Computed values

| Formula | Space group | System | Theory | Remark | Result |
|---|---|---|---|---|---|
| Hf4ZnAl | C2/m | - | r2SCAN | - | elastic constant C11 176 GPa; elastic constant C12 98.0 GPa; elastic constant C13 77.1 GPa; elastic constant C22 179 GPa; elastic constant C23 72.1 GPa; elastic constant C33 205 GPa |
| cubic antiperovskite Ca₃BiN | - | - | r2SCAN | - | rms atomic displacement of calcium per Cartesian direction at 0 K 0.052 Å; rms atomic displacement of bismuth per Cartesian direction at 0 K 0.034 Å; rms atomic displacement of nitrogen per Cartesian direction at 0 K 0.060 Å |
| CsIF6 | R-3m | - | AM05 | doubtful | hole effective mass (harmonic mean over directions) 5.518 mₑ |
| BaCrPuN₄ | No. 2 | - | r2SCAN | - | saturation magnetisation μ_0M_s 0.41 T |
| zinc sulfide | No. 160 | ε_biax = +3% in the (0001) plane | PBEsol | - | strain energy per atom 16.27 meV per atom; mean biaxial stress (tension positive) 4.347 GPa |
| YTh₃C₄ | No. 166 | - | r2SCAN | - | volume per atom 18 Å3/atom |
| Cr₄OF₁₁ | No. 1 | - | r2SCAN+U | - | electron effective mass m* 46.00 mₑ |
| CuMn(PO₄)₂ | No. 11 | - | HSE06 | - | calculated energy gap 0.5 eV |
| CaAgSi | No. 44 | - | r2SCAN | - | real relative permittivity (n² − k²) at 633 nm 13; ε″(633 nm) 13 |
| glycine silver nitrate | No. 14 | (010)-oriented surface, outermost layer Ag, subsurface O | r2SCAN+rVV10 | - | specific surface energy 0.5 J/m² |
| C7H10Se5 | P1 | - | GAM | doubtful | electron effective mass m* 3.85 mₑ |
| Ni₂FeTe₂ | No. 11 | - | r2SCAN | - | heat of formation -0.1 eV/atom |